Q: What does PET-MAD, anharmonic (SCPH), on a structure that the potential relaxed and DFT didn't give for GaGeSbO6 [P42nm] (temperature: 300)?
A: The static frequency of the softest supercell mode at 300 K from SCPH with an MLIP is 74 1/cm, the SCPH static frequency of the lowest cell-doubling phonon at 300 K with an MLIP is 74 1/cm, the static frequency of the lowest Γ-point optical phonon, if polar, at 300 K from SCPH with a machine-learned potential is 123 1/cm, the anharmonicity measure σ^A at 300 K (SCPH, MLIP) is 0.18, the SCPH phonon free energy at 300 K using a machine learning interatomic potential is 57.9 meV per atom and the temperature above which the structure is dynamically stable by SCPH with a machine-learning interatomic potential is 0.0 K.

Task: estimate the PET-OMAD, anharmonic (SCPH) (on a structure that the potential relaxed and DFT didn't) result for PbSn2GeTe4 [R3m] (temperature: 300).
Answer: static frequency of the softest supercell mode at 300 K from SCPH with an MLIP 23 1/cm, SCPH static frequency of the lowest cell-doubling phonon at 300 K with an MLIP 23 1/cm, static frequency of the lowest Γ-point optical phonon, if polar, at 300 K from SCPH with a machine-learned potential 42 1/cm, anharmonicity measure σ^A at 300 K (SCPH, MLIP) 0.35, SCPH phonon free energy at 300 K using a machine learning interatomic potential -78.5 meV per atom and temperature above which the structure is dynamically stable by SCPH with a machine-learning interatomic potential 0.0 K

Q: What does PET-OMAD, anharmonic (SCPH) (on a structure that the potential relaxed and DFT didn't) give for ordered Sn₀.₅Ge₀.₅Te [R-3m, No. 166] (temperature: 300)?
A: The static frequency of the softest supercell mode at 300 K from SCPH with an MLIP is 31 1/cm, the SCPH static frequency of the lowest cell-doubling phonon at 300 K with an MLIP is 37 1/cm, the static frequency of the lowest Γ-point optical phonon, if polar, at 300 K from SCPH with a machine-learned potential is 39 1/cm, the anharmonicity measure σ^A at 300 K (SCPH, MLIP) is 0.35 and the SCPH phonon free energy at 300 K using a machine learning interatomic potential is -70.6 meV per atom.

Task: estimate the PET-OMAD, anharmonic (SCPH), on a structure that the potential relaxed and DFT didn't result for KYSi [P4/nmm, No. 129] (temperature: 300).
Answer: static frequency of the softest supercell mode at 300 K from SCPH with an MLIP 8 1/cm, SCPH static frequency of the lowest cell-doubling phonon at 300 K with an MLIP 8 1/cm, static frequency of the lowest Γ-point optical phonon, if polar, at 300 K from SCPH with a machine-learned potential 53 1/cm, anharmonicity measure σ^A at 300 K (SCPH, MLIP) 0.23, SCPH phonon free energy at 300 K using a machine learning interatomic potential -42.9 meV per atom and temperature above which the structure is dynamically stable by SCPH with a machine-learning interatomic potential 220 K